DFT results

compound; space group; system; theory; remark; result; experimental value
rhombohedral Cu4SnP10; R3m, no. 160; -; DFT-r2SCAN; -; mass-specific heat capacity at room temperature 0.471 J/(g K); -
PbFCl-type neodymium oxychloride; -; O-on-Cl antisite; DD-RSH-CAM; 4f levels left out; "(2+/3+) charge transition level above the VBM 0.81 eV; (2+/3+) charge transition level below the CBM 6.43 eV; (+/2+) charge transition level above the VBM 1.34 eV; (+/2+) charge transition level below the CBM 5.90 eV; (0/+) charge transition level above the VBM 2.84 eV; donor ionization energy (0/+) 4.40 eV"; -
hexagonal TaCrB4; P6/mmm, no. 191; -; DFT-r2SCAN; -; volume 8.6 Å^3/atom; -
Mg4Pd15Bi; P4/mmm; -; DFT-r2SCAN; -; density of states at the Fermi level 0.77 per eV per atom; -
orthorhombic Ru2Si; Pnma, no. 62; -; DFT-r2SCAN; -; "⟨v_F²⟩^(1/2) 0.31 ×10⁶ m/s; ω_log 19 meV; coupling-weighted RMS phonon energy 23 meV; λ⟨ω²⟩ 250 meV²; phonon energy at 50% of the integrated e-ph coupling strength λ 19 meV; maximum phonon energy 48 meV"; -
triclinic C14H9CuN6S; P-1, no. 2; -; r²SCAN+rVV10; -; "Cu-site V_zz -7.52 ×10²¹ V/m²; electric field gradient asymmetry η at the copper nucleus 0.57; magnitude of C_Q(Cu) 40.0 MHz; highest pure quadrupole resonance frequency of copper 21.1 MHz; S-site V_zz 20.9 ×10²¹ V/m²; electric field gradient asymmetry η at the sulfur nucleus 0.23"; -
MgZnSe2; P-4m2; Li on Zn's site, in the growth that favours it most; r²SCAN+rVV10 with HSE06 band edges; further charges may be stable; formation energy ΔE_f with the Fermi level at the center of the bandgap 0.12 eV; -
triclinic LuScBiTe; P1, no. 1; -; PET-OMAD-S (machine-learned potential); -; formation energy per atom -0.91 eV atom⁻¹; -
trigonal Sn2NbSe3Te3; P3m1, no. 156; -; DFT (LDA); -; electronic density of states near the Fermi level (within about 0.2 eV) 0.529 states/eV per atom; -
hexagonal CaPd2Al3 (0001) surface; P6/mmm, no. 191; Ca2Al6 termination above CaPd6Al3; DFT-r2SCAN; -; work function φ 4.17 eV; -
orthorhombic V4GaC2; Cmcm, no. 63; -; DFT-r2SCAN; the magnetic order is undecided; magnetization M 0.00 μB per atom; -
tetragonal Ba2Rh3PdSn4; P-4m2, no. 115; -; DFT-r2SCAN; -; "PDOS(E_F) of barium 5d orbitals per eV per atom of Ba 0.59; PDOS(E_F) of rhodium 4d orbitals per eV per atom of Rh 0.79; PDOS(E_F) of palladium 4d orbitals per eV per atom of Pd 0.33; PDOS(E_F) of tin 5s orbitals per eV per atom of Sn 0.063; PDOS(E_F) of tin 5p orbitals per eV per atom of Sn 0.62"; -
monoclinic InTiVCl6; C2/c, no. 15; -; r²SCAN+U+rVV10; -; volume 26.9 Å^3/atom; -
monoclinic LaTaN3; Cm, no. 8; -; DFT-r2SCAN; -; "hole effective mass along the b axis 1.6 m₀; effective mass of holes in a direction inclined at 10° to [10−1] 2.9 m₀; effective mass of holes in a direction inclined at 29° to [101] 4.0 m₀"; -
tetragonal palladium silicide; I4/mmm, no. 139; -; DFT-PBEsol; -; "polycrystalline transverse sound velocity 2.401 km/s; Debye temperature (elastic) 335.9 K"; Pd2Si (P-62m): Debye temperature = 337 K (calorimetric, low-temperature specific heat)
tetragonal HfCuSi2; P4/nmm, no. 129; +1.2% biaxial strain parallel to (001); PET-OMat-S (machine-learned potential); -; lowest zone-center optical phonon frequency (negative if imaginary) 93.83 cm^-1; -
RhSbP; P21/c; electrons; HSE06 + spin-orbit coupling; -; "peak relaxation-time-normalized power factor at room temperature 23 ×10¹⁰ W/(m K² s); peak relaxation-time-normalized power factor at 600 K 62 ×10¹⁰ W/(m K² s); peak relaxation-time-normalized power factor at 900 K 94 ×10¹⁰ W/(m K² s)"; -
tetragonal LaBiO2Te; I4mm, no. 107; electrons; r²SCAN + spin-orbit coupling; The undoped crystal's own electrons and holes change the coefficient by 10 μV/K or more up to 10¹⁹ per cm³ at 900 K, and the second set's often at heavier doping and lower temperature too. Those values hang on the gap, and on giving electrons and holes the same relaxation time. r2SCAN usually makes a gap too narrow. HSE06 gives these bands a gap of 1.01 eV; "Seebeck coefficient S at T = 600 K and doping concentration 1e+18 cm⁻³ -489 μV K⁻¹; Seebeck coefficient S at T = 600 K and doping concentration 1e+19 cm⁻³ -304 μV K⁻¹; Seebeck coefficient S at T = 600 K and doping concentration 1e+20 cm⁻³ -175 μV K⁻¹; Seebeck coefficient S at T = 600 K and doping concentration 1e+21 cm⁻³ -70 μV K⁻¹"; -
orthorhombic LiB13C2; Imma, no. 74; vacant C site; r²SCAN with HSE06 band edges; -; "ZPL energy for hole capture by the -2 charge state 1.98 eV; Franck–Condon relaxation energy on hole trapping by the -2 charge state 0.59 eV; avg. phonon energy (h⁺ capture at q = -2) 81 meV; Huang–Rhys factor S (lower bound, hole capture, q = -2) 7.3; luminescence band maximum for radiative capture of a hole by the defect with charge -2 1.39 eV"; -
tetragonal IrZnGa4; I4/mcm, no. 140; neutral H interstitial, 24 atoms/cell; r²SCAN+SOC; -; electronic density of states near the Fermi level (within about 0.4 eV) 0.352 states/eV per atom; -
monoclinic CsCoRe2O8; C2/m, no. 12; -; r²SCAN+U; -; magnetisation μ_0M 0.10 T; -
orthorhombic TiVW2; Immm, no. 71; -; DFT-r2SCAN; -; absolute local spin moment on V including SOC 0.72 μB; -
tetragonal ordered Al2CSe0.5S0.5; I-4, no. 82; substitutional As on the Se site; r²SCAN, against HSE06's band edges; -; "energy of the defect's acceptor level (E_VBM = 0) 0.89 eV; ionization energy of the deepest defect level, measured from the nearer band edge 0.89 eV; defect PL peak position 1.14 eV; classical carrier capture barrier ΔE_b 1.24 eV"; -
La2CdPtO6; R-3; +2.4% uniaxial strain along [1-100]; evGW@r²SCAN; -; calculated smallest direct gap 4.043 eV; -
orthorhombic Yb2O2(CO3); Cmcm, no. 63; -; DFT-r2SCAN; -; formation energy per atom -2.77 eV atom⁻¹; -
zinc blende aluminum arsenide; F-43m, no. 216; -; DFT-r2SCAN; signs depend on the cell's orientation; r41 Pockels coefficient -0.96 pm/V; -
cotunnite-type lead bromide; -; -; r²SCAN+rVV10; -; "number of 6s electrons per lead atom in filled states 2.0; occupied Pb 6s band center relative to the valence band maximum -6.31 eV; number of 6p electrons per lead atom in filled states 1.4; number of 4p electrons per bromine atom in filled states 5.4; occupied Br 4p band center relative to the valence band maximum -1.39 eV"; -
In4Al3As2Sb5; Cm; Pb substituting for In (site 3 of 4), 1 in 12; rMS-RPBEl; doubtful; "M_tot per cell 0.378 μB; largest single-site spin moment (m_max) 0.037 μB"; -
monoclinic K2Mg2O3; P2_1/c, no. 14; -; DFT-r2SCAN; -; "average QTAIM charge of K 0.78 e; average QTAIM charge of Mg 1.72 e; average QTAIM charge of O -1.67 e"; -
monoclinic Y2RhSi2; C2/m, no. 12; -; DFT-r2SCAN; -; "elastic constant C11 181 GPa; elastic constant C12 79.7 GPa; elastic constant C13 53.9 GPa; elastic constant C22 204 GPa; elastic constant C23 63.9 GPa; elastic constant C33 212 GPa"; -
TaCuZn2; P4mm; -; DFT-r2SCAN; -; "Cu–Zn nearest-neighbor distance 2.52 Å; shortest Zn–Zn bond length 2.65 Å; Ta–Cu nearest-neighbor distance 2.74 Å"; -
monoclinic IrPt4Pd3; C2/m, no. 12; neutral Pd-on-Ir antisite, 32 atoms/cell; DFT-r2SCAN; -; "average displacement of first-nearest-neighbor atoms away from the defect site 0.017 Å; maximum atomic displacement in the host lattice 0.029 Å"; -